Calculated properties

| formula | symmetry | method | result |
|---|---|---|---|
| tetragonal Ti2VRu | P4/mmm | r2SCAN meta-GGA | energy above hull 0.0 meV/atom; cohesive energy 5.53 eV/atom; states at Fermi level 0.59 per eV per atom; unenhanced Sommerfeld coefficient 5.52 mJ/(mol K²); density 6.82 g/cm³ |
| cubic Ta3CrAl2C | Fd-3m | r2SCAN meta-GGA | energy above hull 0.0 meV/atom; cohesive energy 6.53 eV/atom; states at Fermi level 0.29 per eV per atom; unenhanced Sommerfeld coefficient 4.83 mJ/(mol K²); density 11.01 g/cm³; formation energy with spin-orbit coupling -0.511 eV/atom |
| Al3Te4 | R-3m | r²SCAN+rVV10 | energy above hull 94 meV/atom; cohesive energy 3.45 eV/atom; states at Fermi level 0.19 per eV per atom; unenhanced Sommerfeld coefficient 3.15 mJ/(mol K²); density 5.21 g/cm³; formation energy with spin-orbit coupling -0.402 eV/atom |
| PdGe2 | Cmce | r2SCAN meta-GGA | energy above hull 137 meV/atom; cohesive energy 4.09 eV/atom; states at Fermi level 0.34 per eV per atom; unenhanced Sommerfeld coefficient 2.40 mJ/(mol K²); density 8.01 g/cm³ |
| tetragonal Au5GeBi | P4/mmm | r2SCAN meta-GGA | energy above hull 147 meV/atom; cohesive energy 3.18 eV/atom; states at Fermi level 0.43 per eV per atom; unenhanced Sommerfeld coefficient 7.07 mJ/(mol K²); density 14.61 g/cm³; formation energy with spin-orbit coupling 0.171 eV/atom |
| orthorhombic Mg6Ni2Ag | Immm | r2SCAN meta-GGA | energy above hull 23 meV/atom; cohesive energy 2.61 eV/atom; states at Fermi level 0.41 per eV per atom; unenhanced Sommerfeld coefficient 8.64 mJ/(mol K²); density 3.82 g/cm³ |
| orthorhombic Zr3Rh4Si4 | Immm | r2SCAN meta-GGA | energy above hull 14 meV/atom; cohesive energy 6.32 eV/atom; states at Fermi level 0.51 per eV per atom; unenhanced Sommerfeld coefficient 13.2 mJ/(mol K²); density 7.71 g/cm³ |
| tetragonal V5GeSi2 | I4/mcm | r2SCAN meta-GGA | energy above hull 33 meV/atom; cohesive energy 5.10 eV/atom; states at Fermi level 0.54 per eV per atom; unenhanced Sommerfeld coefficient 10.16 mJ/(mol K²); density 6.01 g/cm³ |
| Rb2ThPuTe4 | P2/m | r²SCAN+rVV10 | energy above hull 8 meV/atom; cohesive energy 4.17 eV/atom; states at Fermi level 0.53 per eV per atom; unenhanced Sommerfeld coefficient 10.00 mJ/(mol K²); density 6.20 g/cm³; formation energy with spin-orbit coupling -1.421 eV/atom |
| monoclinic Cu8Au2Si | C2/m | r2SCAN meta-GGA | energy above hull 32 meV/atom; cohesive energy 3.91 eV/atom; states at Fermi level 0.31 per eV per atom; unenhanced Sommerfeld coefficient 7.9 mJ/(mol K²); density 11.05 g/cm³; formation energy with spin-orbit coupling -0.036 eV/atom |
| Sr3TiNb2O9 | P-3m1 | r²SCAN+U | energy above hull 2 meV/atom; states at Fermi level 0.24 per eV per atom; unenhanced Sommerfeld coefficient 8.4 mJ/(mol K²); density 5.55 g/cm³ |
| La2Cu3Ga5 | Ibam | r2SCAN meta-GGA | energy above hull 0.0 meV/atom; cohesive energy 3.93 eV/atom; states at Fermi level 0.40 per eV per atom; unenhanced Sommerfeld coefficient 9.4 mJ/(mol K²); density 7.27 g/cm³ |
| monoclinic La3Ni3In8 | C2/m | r2SCAN meta-GGA | energy above hull 75 meV/atom; cohesive energy 3.66 eV/atom; states at Fermi level 0.52 per eV per atom; unenhanced Sommerfeld coefficient 17.2 mJ/(mol K²); density 7.83 g/cm³ |
| cubic ScMgRuCu | F-43m | r2SCAN meta-GGA | energy above hull 110 meV/atom; cohesive energy 4.21 eV/atom; states at Fermi level 0.25 per eV per atom; unenhanced Sommerfeld coefficient 2.32 mJ/(mol K²); density 6.18 g/cm³ |
| orthorhombic LaRhCuAl5 | Imm2 | r2SCAN meta-GGA | energy above hull 10 meV/atom; cohesive energy 4.55 eV/atom; states at Fermi level 0.32 per eV per atom; unenhanced Sommerfeld coefficient 6.00 mJ/(mol K²); density 5.10 g/cm³ |
| orthorhombic TaNb6Au | Amm2 | r2SCAN meta-GGA | energy above hull 8 meV/atom; cohesive energy 6.33 eV/atom; states at Fermi level 0.79 per eV per atom; unenhanced Sommerfeld coefficient 14.88 mJ/(mol K²); density 10.85 g/cm³; formation energy with spin-orbit coupling -0.093 eV/atom |
| triclinic MnCu8Zn2 | P-1 | r2SCAN meta-GGA | energy above hull 19 meV/atom; cohesive energy 3.45 eV/atom; states at Fermi level 0.27 per eV per atom; unenhanced Sommerfeld coefficient 7.0 mJ/(mol K²); density 8.67 g/cm³ |
| tetragonal CoNi9Zn2 | P4/mmm | r2SCAN meta-GGA | energy above hull 11 meV/atom; cohesive energy 4.21 eV/atom; states at Fermi level 0.62 per eV per atom; unenhanced Sommerfeld coefficient 17.6 mJ/(mol K²); density 9.13 g/cm³ |
| tetragonal MgPt6Sb | P4/mmm | r2SCAN meta-GGA | energy above hull 29 meV/atom; cohesive energy 5.23 eV/atom; states at Fermi level 0.53 per eV per atom; unenhanced Sommerfeld coefficient 10.00 mJ/(mol K²); density 17.3 g/cm³; formation energy with spin-orbit coupling -0.407 eV/atom |
| hexagonal Ta5Al3C | P63/mcm | r2SCAN meta-GGA | energy above hull 42 meV/atom; cohesive energy 6.87 eV/atom; states at Fermi level 0.30 per eV per atom; unenhanced Sommerfeld coefficient 6.30 mJ/(mol K²); density 11.95 g/cm³; formation energy with spin-orbit coupling -0.421 eV/atom |
| orthorhombic SrZr2Se4 | Cmcm | r²SCAN+rVV10 | energy above hull 80 meV/atom; cohesive energy 5.28 eV/atom; states at Fermi level 0.36 per eV per atom; unenhanced Sommerfeld coefficient 5.95 mJ/(mol K²); density 5.68 g/cm³ |
| tetragonal Sc6InGa | P4/mmm | r2SCAN meta-GGA | energy above hull 39 meV/atom; cohesive energy 4.03 eV/atom; states at Fermi level 0.63 per eV per atom; unenhanced Sommerfeld coefficient 11.92 mJ/(mol K²); density 4.26 g/cm³ |
| orthorhombic WNi4Ru | Cmmm | r2SCAN meta-GGA | energy above hull 63 meV/atom; cohesive energy 5.47 eV/atom; states at Fermi level 0.92 per eV per atom; unenhanced Sommerfeld coefficient 13.08 mJ/(mol K²); density 12.17 g/cm³; formation energy with spin-orbit coupling 0.015 eV/atom |
| trigonal Sc3MgGa2 | P-3m1 | r2SCAN meta-GGA | energy above hull 64 meV/atom; cohesive energy 3.72 eV/atom; states at Fermi level 0.57 per eV per atom; unenhanced Sommerfeld coefficient 8.10 mJ/(mol K²); density 4.20 g/cm³ |